Compound & Symmetry & System & Theory & Remark & Result \\
\hline
Al0.59Nb0.41O1.91 glass & - & - & r2SCAN with HSE06's shift & a learned potential made the glass & theoretical Tauc gap energy ET 4.345 eV; RI at 633 nm 1.940 \\
HgMoO4 & C2/c & at 600 K & r2SCAN & - & ω at 50% κph accumulation (100 nm grains) 52 cm-1; ω at 90% κph accumulation (100 nm grains) 498 cm-1 \\
InN & F-43m & Ag substituting for In, 1 in 16 & PBEsol & - & theoretical HOMO-LUMO gap 0.000 eV \\
CdMg7O8 & P3m1 & - & PBEsol & without LO-TO splitting & highest optical phonon frequency at Γ 563 cm-1 \\
MnIr2Pt & P4/mmm, tetragonal & - & r2SCAN & - & ħω_p (intraband, unscreened) 4.86 eV; quasi-static Q_LSPR (−ε1/ε2) at 633 nm 0.37; solar-weighted absorptance of an optically thick sample 28 %; fraction of daylight transmitted by a 10-nm-thick film 14 %; average interband ε₂ between 800 and 2500 nm 79 \\
Pd3Al2GaO6 & C2/m, monoclinic & - & r2SCAN & - & DOS near EF (about ±0.4 eV) 0.139 states/eV per atom; highest Γ-point phonon frequency of the simulation cell 755.1 cm-1; PdGaO2–PdAlO2 mixing energy (R-3m endmembers as reference) 4.512 meV atom⁻¹ \\
Zr6Ti12O & R-3m, rhombohedral & (0001) surface plane, 9.6 Å slab & HSE06 & doubtful: it includes the strain energy of another functional's geometry & surface formation energy 2.20 J m-2 \\
Cs3In3As2 & R-3m & on the lattice of Cs3Li3As2 & rMGGAC & - & DOS near EF (about ±0.2 eV) 0.930 states/eV per atom \\